Computed values

With r2SCAN+rVV10, we obtain for trigonal Bi2Sn2Te5 (P-3m1, no. 164) a vib. entropy (50 K) of 97.2 J/(mol K), a vib. entropy (100 K) of 218.7 J/(mol K), a vib. entropy (200 K) of 364.5 J/(mol K), a vib. entropy (298 K) of 452.7 J/(mol K), a vib. entropy (600 K) of 608.4 J/(mol K) and a vib. entropy (1000 K) of 722.7 J/(mol K). Calculations on rhombohedral Ba2CuO2F (R-3m, no. 166) with r2SCAN yield a vib. entropy (50 K) of 33.0 J/(mol K), a vib. entropy (100 K) of 81.6 J/(mol K), a vib. entropy (200 K) of 154.8 J/(mol K), a vib. entropy (298 K) of 205.2 J/(mol K), a vib. entropy (600 K) of 303.0 J/(mol K) and a vib. entropy (1000 K) of 378.0 J/(mol K). With r2SCAN, we obtain for Mg2HfZrN4 (P2/m) a vib. entropy (50 K) of 5.6 J/(mol K), a vib. entropy (100 K) of 28.0 J/(mol K), a vib. entropy (200 K) of 85.6 J/(mol K), a vib. entropy (298 K) of 140.0 J/(mol K), a vib. entropy (600 K) of 259.2 J/(mol K) and a vib. entropy (1000 K) of 356.8 J/(mol K). With r2SCAN, we obtain for KLaO2 (R-3m) a vib. entropy (50 K) of 10.4 J/(mol K), a vib. entropy (100 K) of 35.6 J/(mol K), a vib. entropy (200 K) of 82.0 J/(mol K), a vib. entropy (298 K) of 116.0 J/(mol K), a vib. entropy (600 K) of 182.0 J/(mol K) and a vib. entropy (1000 K) of 232.0 J/(mol K). With r2SCAN, we obtain for Cu2Ga2Se3S (C2) a vib. entropy (50 K) of 33.6 J/(mol K), a vib. entropy (100 K) of 97.6 J/(mol K), a vib. entropy (200 K) of 203.2 J/(mol K), a vib. entropy (298 K) of 275.2 J/(mol K), a vib. entropy (600 K) of 409.6 J/(mol K) and a vib. entropy (1000 K) of 510.4 J/(mol K). With r2SCAN, we obtain for cubic La6Pd13Zn4 (Im-3m, no. 229) a vib. entropy (50 K) of 152 J/(mol K), a vib. entropy (100 K) of 414 J/(mol K), a vib. entropy (200 K) of 766 J/(mol K), a vib. entropy (298 K) of 987 J/(mol K), a vib. entropy (600 K) of 1382 J/(mol K) and a vib. entropy (1000 K) of 1674 J/(mol K). Calculations on tetragonal Ba4BiSbO (I4mm, no. 107) with r2SCAN+rVV10 yield a vib. entropy (50 K) of 71.4 J/(mol K), a vib. entropy (100 K) of 158.2 J/(mol K), a vib. entropy (200 K) of 265.3 J/(mol K), a vib. entropy (298 K) of 332.5 J/(mol K), a vib. entropy (600 K) of 452.9 J/(mol K) and a vib. entropy (1000 K) of 541.1 J/(mol K). With r2SCAN, we obtain for orthorhombic Ba4InIrO8 (Cmmm, no. 65) a vib. entropy (50 K) of 38 J/(mol K), a vib. entropy (100 K) of 123 J/(mol K), a vib. entropy (200 K) of 273 J/(mol K), a vib. entropy (298 K) of 385 J/(mol K), a vib. entropy (600 K) of 608 J/(mol K) and a vib. entropy (1000 K) of 781 J/(mol K). With r2SCAN, we obtain for trigonal SrSiTeO6 (P312, no. 149) a vib. entropy (50 K) of 9.0 J/(mol K), a vib. entropy (100 K) of 34.2 J/(mol K), a vib. entropy (200 K) of 90.9 J/(mol K), a vib. entropy (298 K) of 144.9 J/(mol K), a vib. entropy (600 K) of 270.9 J/(mol K) and a vib. entropy (1000 K) of 378.0 J/(mol K). With r2SCAN, we obtain for monoclinic Ba2YF7 (P21/c, no. 14) a vib. entropy (50 K) of 28 J/(mol K), a vib. entropy (100 K) of 91 J/(mol K), a vib. entropy (200 K) of 206 J/(mol K), a vib. entropy (298 K) of 292 J/(mol K), a vib. entropy (600 K) of 456 J/(mol K) and a vib. entropy (1000 K) of 582 J/(mol K). With r2SCAN, we obtain for monoclinic ZrSi2O6 (C2/c, no. 15) a vib. entropy (50 K) of 7.2 J/(mol K), a vib. entropy (100 K) of 28.8 J/(mol K), a vib. entropy (200 K) of 83.7 J/(mol K), a vib. entropy (298 K) of 133.2 J/(mol K), a vib. entropy (600 K) of 252.9 J/(mol K) and a vib. entropy (1000 K) of 357.3 J/(mol K). Calculations on triclinic MoO(SO4) (P-1, no. 2) with r2SCAN+U yield a vib. entropy (50 K) of 8.4 J/(mol K), a vib. entropy (100 K) of 30.1 J/(mol K), a vib. entropy (200 K) of 76.3 J/(mol K), a vib. entropy (298 K) of 116.9 J/(mol K), a vib. entropy (600 K) of 210.0 J/(mol K) and a vib. entropy (1000 K) of 290.5 J/(mol K).